r2SCAN meta-GGA run on CsInO2 [R-3m, #166], temperature: 300, carriers: electrons, doping: 20 finished: electron mobility μe at room temperature along the second-highest-mobility axis (AMSET) = 77 cm2/V·s, ratio of POP to total scattering rate for electrons in the pristine crystal at room temperature = 98 %, electron POP scattering rate at room temperature (undoped crystal) = 73.7 per ps, electron mobility at n = 10²⁰ cm⁻³ and 300 K (AMSET) = 87 cm2/V·s, conductivity σ computed with AMSET at room temperature and an electron density of 10²⁰/cm³ = 1400 S/cm, peak n-type thermoelectric power factor S²σ at room temperature along the most favorable axis, from AMSET = 3.5 μW/(cm K²)
r2SCAN meta-GGA run on Cd2SiO4 [Fddd], temperature: 300, carriers: electrons, doping: 19 finished: electron mobility μe at room temperature along the second-highest-mobility axis (AMSET) = 63 cm2/V·s, ratio of POP to total scattering rate for electrons in the pristine crystal at room temperature = 99 %, electron POP scattering rate at room temperature (undoped crystal) = 79.9 per ps, deformation potential constant E1 for electrons = 5.2 eV, AMSET input high-frequency relative permittivity = 3.7, ε_static as supplied to AMSET = 10.8